Calculated properties

Ca2Sr6As2Te5 (R-3m) | r2SCAN+rVV10 | net moment per formula unit 0.00 μB
VSnHfS6 (P312) | rev-vdW-DF2 (remark: another spin order may be lower) | net moment per formula unit 0.94 μB
ZrLaPN4 (P2_1/m) | r2SCAN+rVV10 | net moment per formula unit 0.00 μB
LiCu3Si (Cmcm) | r2SCAN meta-GGA | net moment per formula unit 0.00 μB
Pt2RbGe2 (I4/mmm) | r2SCAN meta-GGA | net moment per formula unit 0.00 μB
MnSe (Cmcm) | r2SCAN meta-GGA (remark: not the ground state) | net moment per formula unit 5.00 μB
Cu2Ni7 (C2/m) | DFT (PBEsol) (remark: another spin order may be lower) | net moment per formula unit 3.57 μB
Cr2CoO4 spinel | r2SCAN meta-GGA (remark: not the ground state) | net moment per formula unit 9.00 μB